Simulation summary

When interstitial In in CrVO4-type InPO4 (Cmcm) (in the growth that favours it most) is calculated with r2SCAN with HSE06 band edges (remark: further charges may be stable), the formation energy at the VBM for charge state +3 is -5.98 eV and the formation energy at the VBM for charge state +2 is -2.92 eV.
We ran r2SCAN+rVV10 with HSE06 band edges on a cadmium vacancy (V_{Cd}) in ordered CdSe0.5S0.5 (P3m1) (1b position, (x, y, z) = (1/3, 2/3, 0.48), growth chemical potentials giving the defect its lowest E_form) (remark: further charges may be stable) and found that its formation energy at the VBM for charge state +4 is 2.35 eV, its formation energy at the VBM for charge state +3 is 1.75 eV, its formation energy at the VBM for charge state +2 is 1.54 eV, its formation energy at the VBM for charge state 0 is 2.27 eV, its formation energy at the VBM for charge state -1 is 2.61 eV and its formation energy at the VBM for charge state -2 is 3.64 eV.
We ran r2SCAN with HSE06 band edges on a samarium substitutional on barium (Sm_{Ba}) in scheelite-type BaWO4 (I41/a) (growth conditions giving the lowest defect formation energy) (remark: further charges may be stable) and found that its formation energy at the VBM for charge state +1 is -3.96 eV.
We ran r2SCAN with HSE06 band edges on magnesium at an interstitial site (Mg_{i}) in m-HfO2 (growth conditions giving the lowest defect formation energy) (remark: further charges may be stable) and found that its formation energy at the VBM for charge state +2 is -5.56 eV and its formation energy at the VBM for charge state +1 is -0.75 eV.
When hydrogen at an interstitial site (H_{i}) in Rb3Tl2I5 (C2/m) (growth conditions giving the lowest defect formation energy) is calculated with r2SCAN+rVV10 with HSE06 band edges, the formation energy at the VBM for charge state +1 is 0.68 eV, the formation energy at the VBM for charge state 0 is 2.32 eV and the formation energy at the VBM for charge state -1 is 4.11 eV.
When Be on B's site in ZnTi(BO3)2 (P21/c) (in the growth that favours it most) is calculated with r2SCAN with HSE06 band edges, the formation energy at the VBM for charge state +1 is 1.69 eV, the formation energy at the VBM for charge state 0 is 2.36 eV and the formation energy at the VBM for charge state -1 is 3.40 eV.
When a carbon substitutional on phosphorus (C_{P}) in AgIn2PSe2 (I-4m2) (growth conditions giving the lowest defect formation energy) is calculated with r2SCAN+rVV10 with HSE06 band edges, the formation energy at the VBM for charge state 0 is 3.25 eV and the formation energy at the VBM for charge state -1 is 3.31 eV.
We ran r2SCAN+rVV10 with HSE06 band edges on a platinum vacancy (V_{Pt}) in 1T-PtS2 (growth conditions giving the lowest defect formation energy) and found that its formation energy at the VBM for charge state +2 is 2.78 eV, its formation energy at the VBM for charge state +1 is 3.19 eV, its formation energy at the VBM for charge state 0 is 2.92 eV, its formation energy at the VBM for charge state -1 is 3.76 eV, its formation energy at the VBM for charge state -2 is 4.60 eV and its formation energy at the VBM for charge state -3 is 5.83 eV.
We ran r2SCAN with HSE06 band edges on a nitrogen substitutional on oxygen (N_{O}) in BaSc2Si3O10 (P21/m) (4f position, fractional coordinates 0.46, 0.14, 0.17, optimal growth conditions for forming this defect) (remark: further charges may be stable) and found that its formation energy at the VBM for charge state 0 is 2.27 eV and its formation energy at the VBM for charge state -1 is 4.76 eV.
We ran r2SCAN+rVV10 with HSE06 band edges on N on Te's site in Sc3GaTe6 (Cmc21) (site 8b at 0.16 0.04 0.3, in the growth that favours it most) and found that its formation energy at the VBM for charge state +1 is 1.50 eV and its formation energy at the VBM for charge state -1 is 2.08 eV.
When an yttrium vacancy (V_{Y}) in YMgInS4 (Imma) (growth conditions giving the lowest defect formation energy) is calculated with r2SCAN with HSE06 band edges (remark: further charges may be stable), the formation energy at the VBM for charge state +3 is 0.90 eV, the formation energy at the VBM for charge state +2 is 1.39 eV, the formation energy at the VBM for charge state +1 is 1.62 eV, the formation energy at the VBM for charge state 0 is 3.02 eV, the formation energy at the VBM for charge state -1 is 3.80 eV and the formation energy at the VBM for charge state -3 is 7.33 eV.
When an arsenic substitutional on selenium (As_{Se}) in GeIrSe (P21) (2a site at x = 0.15, y = 0.75, z = 0.62, growth conditions giving the lowest defect formation energy) is calculated with r2SCAN with HSE06 band edges, the formation energy at the VBM for charge state 0 is 1.26 eV and the formation energy at the VBM for charge state -1 is 1.27 eV.